Simulation summary

Crystal  Space group  Case  Functional  Remark  Result
BaTaVO₆  Pmc2₁  -  r²SCAN+rVV10  -  ρ 6.65 g/cc; ΔE vs. competing phases 78 meV per atom; cohesive energy of the solid 6.63 eV atom⁻¹
CaHgPb  P6₃mc  -  r²SCAN+rVV10  -  ρ 9.08 g/cc; ΔE vs. competing phases -4 meV per atom; cohesive energy of the solid 2.55 eV atom⁻¹; DOS at EF 0.15 per eV per atom
HfOsAs  P31m  -  r²SCAN+rVV10  -  ρ 15.21 g/cc; ΔE vs. competing phases 141 meV per atom; cohesive energy of the solid 6.76 eV atom⁻¹; DOS at EF 0.51 per eV per atom
La₅Ni₁₁  R3m  -  r2SCAN meta-GGA  -  ρ 8.65 g/cc; cohesive energy of the solid 4.68 eV atom⁻¹; DOS at EF 0.602 per eV per atom
In₄Sb₃AsSn₄S₄  R3m  -  r2SCAN meta-GGA  -  ρ 5.193 g/cc; nearest-neighbor distance averaged over all atoms 2.679 angstrom; a-axis lattice constant 9.527 angstrom; length of lattice vector c 18.34 angstrom; average bond length from Sb to its 4 closest atoms 2.884 angstrom; average bond length from As to its 4 closest atoms 2.754 angstrom
Ba₂Zn₃In₄Ga  P4̄m2  -  r2SCAN meta-GGA  -  ρ 6.48 g/cc
La₂GdO₄  P6₃/mmc  -  r2SCAN meta-GGA  -  ρ 6.66 g/cc; cohesive energy of the solid 6.79 eV atom⁻¹
Ca₃Rh₄Ga₄  I4̄3m  -  r2SCAN meta-GGA  -  ρ 6.15 g/cc; ΔE vs. competing phases 31 meV per atom; cohesive energy of the solid 4.31 eV atom⁻¹; DOS at EF 0.32 per eV per atom
CaWF₆  R3̄  -  r²SCAN+U  elastically unstable  ρ 4.23 g/cc
V13O16  I-42m  -  r²SCAN+U  -  ρ 5.06 g/cc; ΔE vs. competing phases 6 meV per atom; DOS at EF 0.27 per eV per atom
NaNi₂O₄  Pmmn  -  r²SCAN+U  -  ρ 4.41 g/cc; ΔE vs. competing phases -8 meV per atom
Sr4Hf3O10  I4/mmm  -  r2SCAN meta-GGA  -  ρ 7.05 g/cc; ΔE vs. competing phases 30 meV per atom; cohesive energy of the solid 6.76 eV atom⁻¹
NiNbO4  I41md  -  r2SCAN meta-GGA  -  ρ 5.62 g/cc; ΔE vs. competing phases 71 meV per atom; cohesive energy of the solid 5.79 eV atom⁻¹
melt-quenched amorphous Ta₀.₆₁Zr₀.₂₆N₀.₁₃  -  -  r2SCAN meta-GGA  a learned potential made the glass  mass density 12.467 g/cc; CN_avg 11.747; average bond length d_avg 2.962 angstrom; formation energy relative to the pure elements -0.215 eV atom⁻¹
amorphous Ni56Co29Si15  -  -  r2SCAN meta-GGA  a learned potential made the glass  mass density 8.253 g/cc; CN_avg 12.229; average bond length d_avg 2.481 angstrom; formation energy relative to the pure elements -0.087 eV atom⁻¹
Th₃Au₄Sn₄  I4̄2m  -  r2SCAN meta-GGA  -  ρ 10.32 g/cc; ΔE vs. competing phases 135 meV per atom; cohesive energy of the solid 4.63 eV atom⁻¹
La2Zn2BN3  Immm  -  r2SCAN meta-GGA  -  ρ 6.11 g/cc; ΔE vs. competing phases 131 meV per atom; cohesive energy of the solid 4.99 eV atom⁻¹; DOS at EF 0.07 per eV per atom
YZn₃P₃  P6₃/mmc  -  r2SCAN meta-GGA  -  ρ 4.64 g/cc
Ba₄Nb₃O₁₂  P6₃mc  -  r2SCAN meta-GGA  -  ρ 5.99 g/cc
Cu2InAlSeS3  P1  -  r2SCAN meta-GGA  -  ρ 4.49 g/cc; ΔE vs. competing phases 25 meV per atom; cohesive energy of the solid 3.91 eV atom⁻¹
TlSe-type In₀.₅Ga₀.₅Te  -  -  r²SCAN+rVV10  -  ρ 6.12 g/cc; ΔE vs. competing phases 79 meV per atom; cohesive energy of the solid 3.02 eV atom⁻¹; DOS at EF 0.05 per eV per atom
Co₂SnGe₂  P3̄m1  -  r2SCAN meta-GGA  -  ρ 8.369 g/cc; nearest-neighbor distance averaged over all atoms 2.370 angstrom; a-axis lattice constant 4.338 angstrom; length of lattice vector c 4.650 angstrom; mean Sn-site bond distance (CN = 6) 2.592 angstrom
Y₂Mg₂O₅  P2₁/m  spin-unpolarized  r²SCAN+U  -  ρ 4.50 g/cc
Ca₄IrBi  C2/c  -  r2SCAN meta-GGA  -  ρ 5.05 g/cc
Li₁₀Rh₂H₇  P3̄m1  -  r2SCAN meta-GGA  -  ρ 2.64 g/cc; ΔE vs. competing phases 25 meV per atom; cohesive energy of the solid 2.63 eV atom⁻¹; DOS at EF 0.16 per eV per atom
C10H7Sb3  P-1  -  HSE06+D3  -  ρ 2.531 g/cc; nearest-neighbor distance averaged over all atoms 1.348 angstrom; a-axis lattice constant 7.887 angstrom; lattice constant b 8.308 angstrom; length of lattice vector c 10.86 angstrom; mean radius of the first coordination shell around the antimony site 1.886 angstrom
Ni₆GaAs₅  Pmmn  -  r²SCAN+rVV10  -  ρ 7.98 g/cc; cohesive energy of the solid 4.31 eV atom⁻¹; DOS at EF 0.42 per eV per atom
TaNbS4  R3m  -  optB86b-vdW  -  ρ 5.76 g/cc; ΔE vs. competing phases 6 meV per atom; DOS at EF 0.86 per eV per atom
AgPd2Al5O10H2  R-3m  -  r2SCAN meta-GGA  -  ρ 5.46 g/cc; ΔE vs. competing phases 23 meV per atom; cohesive energy of the solid 5.42 eV atom⁻¹; DOS at EF 0.04 per eV per atom
melt-quenched amorphous zirconium hafnium oxide (Hf/(Zr+Hf) = 0.41)  -  -  r²SCAN+rVV10  a learned potential made the glass  mass density 7.12 g/cc
Fe5Ni3  Cmmm  -  r2SCAN meta-GGA  -  ρ 8.285 g/cc; nearest-neighbor distance averaged over all atoms 2.476 angstrom; a-axis lattice constant 6.803 angstrom; lattice constant b 7.346 angstrom; length of lattice vector c 3.652 angstrom; mean Fe-site bond distance (CN = 12) 2.533 angstrom
Ti₆NbRh₅  Immm  -  r2SCAN meta-GGA  -  ρ 8.26 g/cc; ΔE vs. competing phases -17 meV per atom; cohesive energy of the solid 5.86 eV atom⁻¹; DOS at EF 0.59 per eV per atom